Computed values

1. a-Y2O3 deposited on 4H-SiC: DFT (r2SCAN) (remark: a learned potential made the glass) insulator density 5.00 g/cm³, insulator's optical permittivity 3.81
2. a-Hf0.9Si0.1O2 deposited on Ge7Sn: DFT (r2SCAN) (remark: a learned potential made the glass; this method failed its lab check) insulator density 8.129 g/cm³, insulator's optical permittivity 3.819
3. a-Nd0.6Sc0.4O1.5 deposited on 4H-SiC: DFT (r2SCAN) (remark: a learned potential made the glass) insulator density 5.557 g/cm³, insulator's optical permittivity 4.064
4. a-Al2O3 deposited on 4H-SiC: DFT (r2SCAN) (remark: a learned potential made the glass) insulator density 2.84 g/cm³, insulator's optical permittivity 2.61
5. a-Si0.8Sr0.2O1.8 deposited on 3C-SiC: DFT (r2SCAN) (remark: a learned potential made the glass; this method failed its lab check) insulator density 2.600 g/cm³, insulator's optical permittivity 2.250
6. a-Ta0.7Sc0.3O2.2 deposited on GaN: DFT (r2SCAN) (remark: a learned potential made the glass) insulator density 6.110 g/cm³, insulator's optical permittivity 3.789
7. a-La0.9Be0.1O1.45 deposited on 4H-SiC: DFT (r2SCAN) (remark: a learned potential made the glass) insulator density 6.034 g/cm³, insulator's optical permittivity 4.191
8. a-SiO1.45N0.36 deposited on ML MoS2: DFT (r2SCAN) (remark: a learned potential made the glass; this method failed its lab check) insulator density 2.407 g/cm³, insulator's optical permittivity 2.474
9. a-Si0.6Lu0.4O1.8 deposited on 4H-SiC: DFT (r2SCAN) (remark: a learned potential made the glass) insulator density 4.801 g/cm³, insulator's optical permittivity 2.658